Simulation summary

Br6 H2 Re1 (P2_1/c, monoclinic) was studied in r2SCAN+rVV10, where its unit cell volume equals 438.8 Å³ and its number of atoms in the cell equals 18.
Within r2SCAN meta-GGA, Pb1 S2 Se3 Sn4 (Imm2, orthorhombic) is found to have a unit cell volume (20 atoms) of 541.5 Å³ and a volume per atom of 27.07 Å³.
Within r2SCAN meta-GGA, Be2 Cd1 S5 Zn2 (R3m, rhombohedral) is found to have a unit cell volume (hexagonal axes) of 555.3 Å³ and a number of formula units Z of 3.
Within GGA-PBEsol, Cd1 Cl4 Ti2 (C2/m, monoclinic) is found to have a unit cell volume of 335.3 Å³ and a number of formula units Z of 2.
Co3 N5 W1 (P3m1, trigonal) was studied in r2SCAN meta-GGA, where its unit cell volume (27 atoms) equals 280.3 Å³.
Within GGA-PBEsol, As2 Sn3 (Pn-3m, cubic) is found to have a unit cell volume (10 atoms) of 298.1 Å³.
Al1 In1 O3 (R3c, rhombohedral) was studied in GGA-PBEsol, where its unit cell volume (hexagonal axes, Z = 6) equals 306.1 Å³.
Within r2SCAN+rVV10, Ag1 Na1 Rb1 Sb1 Se4 (I-4, tetragonal) is found to have a unit cell volume (Z = 2) of 479.0 Å³.